DFT results

DFT (r2SCAN) run on ZnSiTeO6 (space group #149) finished: cell volume = 92.25 Å³, number of formula units Z = 1
DFT (r2SCAN) run on Ba2LaRh9 (space group #166) finished: cell volume (hexagonal axes, 36 atoms) = 679.7 Å³, volume per atom = 18.88 Å³
DFT-PBE run on orthorhombic OsB2 finished: cell volume (6 atoms) = 55.63 Å³, volume per atom = 9.272 Å³
rev-vdW-DF2 run on As2Te2S (space group #12) finished: cell volume = 518.9 Å³, number of atoms in the cell = 20
r2SCAN+D3 run on KSbSe2 (space group #2) finished: cell volume (16 atoms) = 483.0 Å³, volume per atom = 30.19 Å³
DFT (r2SCAN) run on BaCmF6 (space group #5) finished: cell volume = 733.9 Å³, number of atoms in the cell = 48
SevenNet-0 (machine-learned potential) run on AlNbO4 (space group #65) finished: cell volume = 128.2 Å³, number of formula units Z = 2
rev-vdW-DF2 run on GeSi4C (space group #156) finished: cell volume (Z = 2) = 205.0 Å³
PET-OMAD-S (machine-learned potential) run on MoIr2Al (space group #123) finished: cell volume (Z = 1) = 55.89 Å³
DFT (r2SCAN) run on C15 SrPt2 finished: cell volume (Z = 8) = 478.3 Å³
r2SCAN+rVV10 run on AlRhO2(OH)2 (space group Pm) finished: cell volume (Z = 1) = 60.80 Å³
hybrid DFT (HSE06) run on Zn2SiS4 (space group #82) finished: cell volume = 285.0 Å³, number of atoms in the cell = 14